DFT results

| formula | space group | functional | result |
|---|---|---|---|
| monoclinic BaGaLiP2 | C2/m | DFT-PBEsol | volume of the unit cell (20 atoms) 428.7 Å³ |
| tetragonal In3NiSc12 | P4/mmm | DFT (r2SCAN) | cell volume V (Z = 1) 355.8 Å³ |
| Pb2SeS | R-3m | r²SCAN+rVV10 | volume of the unit cell (hexagonal axes) 330.8 Å³; number of atoms in the cell 12; volume per atom 27.57 Å³ |
| tetragonal Ba2O12PbSnSr2Zr2 | P-4m2 | MACE-MPA-0 (machine-learned potential) | unit cell volume 303.0 Å³; number of atoms in the cell 20 |
| Ta2VC3 | Immm | DFT (r2SCAN) | unit cell volume 126.4 Å³; number of atoms in the cell 12 |
| orthorhombic Cu4SSe | Amm2 | DFT-PBE | unit-cell volume 214.7 Å³; number of formula units Z 2 |
| Sc2Zr3 | R-3m | DFT (r2SCAN) | cell volume V (hexagonal axes, Z = 3) 356.7 Å³; volume per atom 23.78 Å³ |
| Sc2TiBiO6 | R3 | DFT-PBE | unit cell volume (hexagonal axes, 30 atoms) 381.6 Å³ |